ScMg3Ni4 in P4/mmm, #123 by r2SCAN meta-GGA => color coordinate L* 78, CIELAB a* 3, color parameter b* 13, chroma (C*ab) 14
ordered Zr0.25Ti0.75 in Cmcm, #63 by r2SCAN meta-GGA => color coordinate L* 83, CIELAB a* 0.00, color parameter b* 3, chroma (C*ab) 3
Mg3ZnIn12 in P4/mmm by r2SCAN meta-GGA => color coordinate L* 97, CIELAB a* 0.00, color parameter b* 0.00, chroma (C*ab) 1
YCuAuIn in F-43m by r2SCAN meta-GGA => color coordinate L* 85, CIELAB a* -1, color parameter b* 14, chroma (C*ab) 14
La2Pt3AuGa4 in P-4m2, #115 by r2SCAN meta-GGA => color coordinate L* 79, CIELAB a* 4, color parameter b* 5, chroma (C*ab) 6
MoPt6Cu in P4/mmm, #123 by r2SCAN meta-GGA => color coordinate L* 89, CIELAB a* -1, color parameter b* 2, chroma (C*ab) 2
La2HfIr4Si3 in P-4m2, #115 by r2SCAN meta-GGA => color coordinate L* 70, CIELAB a* 2, color parameter b* -3, chroma (C*ab) 3
Ba2Pd4ZnGa3 in P-4m2, #115 by r2SCAN meta-GGA => color coordinate L* 83, CIELAB a* -4, color parameter b* 13, chroma (C*ab) 13
CuTi2Se4 in Fd-3m, #227 by r2SCAN meta-GGA => color coordinate L* 69, CIELAB a* -6, color parameter b* 14, chroma (C*ab) 16
Mn2GeC in P63/mmc, #194 by r2SCAN meta-GGA => color coordinate L* 78, CIELAB a* 2, color parameter b* 4, chroma (C*ab) 4
Rh6ZnAl5 in Cmmm, #65 by r2SCAN meta-GGA => color coordinate L* 75, CIELAB a* 1, color parameter b* 0.00, chroma (C*ab) 1
La2CuZnAl6 in P4mm, #99 by r2SCAN meta-GGA => color coordinate L* 81, CIELAB a* 0.00, color parameter b* 2, chroma (C*ab) 2
Nb5GaSi2 in I4/mcm by r2SCAN meta-GGA => color coordinate L* 78, CIELAB a* 1, color parameter b* 2, chroma (C*ab) 2
Sr4InSnN2 in Amm2, #38 by r²SCAN+rVV10 => color coordinate L* 69, CIELAB a* 5, color parameter b* 0.00, chroma (C*ab) 5
ZrGe (zirconium monogermanide) in Cmcm, #63 by r2SCAN meta-GGA => color coordinate L* 76, CIELAB a* 0.00, color parameter b* 4, chroma (C*ab) 4
V3Mn in R-3m by r2SCAN meta-GGA => color coordinate L* 82, CIELAB a* 1, color parameter b* 2, chroma (C*ab) 2